DFT results

* CaHfGeO₅ [C2/c], electron carriers: HSE06 with spin–orbit coupling Seebeck coefficient α for a doping density of 1e+18/cm³ at 900 K -532 μV/K, Seebeck coefficient α for a doping density of 1e+19/cm³ at 900 K -336 μV/K, Seebeck coefficient α for a doping density of 1e+20/cm³ at 900 K -155 μV/K
* melt-quenched amorphous In₉Ge₄₇Te₁₄S₃₀ (at.%): r²SCAN+rVV10 (remark: a learned potential made the glass) mass per unit volume 4.682 g/cc, Young modulus 38.793 GPa, mean coordination number 3.197, average distance between bonded atoms 2.536 angstrom, energy of formation ΔEf -0.113 eV/atom
* Ba₄YCuW₂O₁₂ [P4/mmm]: DFT-r2SCAN net magnetic moment μ 0.00 Bohr magnetons per atom
* alpha-arsenic triselenide: HSE06 with spin–orbit coupling σ/τ at zero doping and T = 900 K 6.5e-05 ×10¹⁸ per Ω m s